Calculated properties

With r2SCAN, we obtain for orthorhombic NiWB2 (001) [Pmma] (no spin) a work function of 4.98 eV.